Computed values

With rev-vdW-DF2, we obtain for rhombohedral BiPo2Te2 in R-3m a net magnetic moment of 0.00 μB per formula unit.

Calculations on tetragonal Li4MnVCo2P4 in I-42m with revPBE (remark: another spin order may be lower) yield a net magnetic moment of 2.19 μB per formula unit.

Calculations on Ag2CoO2 in R-3m with GGA-PBE yield a net magnetic moment of 0.20 μB per formula unit.

With GGA-PBE, we obtain for rock-salt CrN in Fm-3m (remark: not the ground state) a net magnetic moment of 2.09 μB per formula unit.

Calculations on hexagonal Si3As2O9 in P63/m with r²SCAN yield a net magnetic moment of 0.00 μB per formula unit.

Calculations on monoclinic Ca3HgTi4O12 in P21/m with r2SCANh yield a net magnetic moment of 0.00 μB per formula unit.

With r²SCAN, we obtain for NiPd in P-6m2 a net magnetic moment of 1.1 μB per formula unit.

Calculations on CsLa5Ni12Ge12 in P4/mmm with r²SCAN yield a net magnetic moment of 0.00 μB per formula unit.

With r2SCAN+rVV10, we obtain for cubic PoO2 in Fm-3m a net magnetic moment of 0.00 μB per formula unit.

Calculations on tetragonal RhZnAl in I4mm with GGA-PBEsol yield a net magnetic moment of 0.00 μB per formula unit.

With r2SCAN+rVV10, we obtain for monoclinic LaAcAg2P4 in Cm a net magnetic moment of 0.00 μB per formula unit.

Calculations on cubic MnBe4Al in F-43m with r²SCAN yield a net magnetic moment of 0.00 μB per formula unit.